{"formula": "Au2V2Ta", "sg": "I4/mmm, No. 139", "xc": "r2SCAN meta-GGA", "R(450 nm) [%]": 58, "R(550 nm) [%]": 57, "R(633 nm) [%]": 56, "R(650 nm) [%]": 56}
{"formula": "SnZn2Pt2RhY3", "sg": "Amm2, No. 38", "xc": "r2SCAN meta-GGA", "atomic volume [Å^3/atom]": 20.1}
{"formula": "Ag6AlF12", "sg": "R-3", "xc": "r2SCAN meta-GGA", "average phonon frequency of the Ag atoms [cm⁻¹]": 110, "average phonon frequency of the Al atoms [cm⁻¹]": 433, "average phonon frequency of the F atoms [cm⁻¹]": 242}
{"formula": "GaAl2N3", "sg": "Immm", "case": "at 6 GPa", "xc": "DFT (PBEsol)", "wavenumber of the lowest-lying optical phonon at the Brillouin zone centre (negative if imaginary) [cm⁻¹]": 203.1}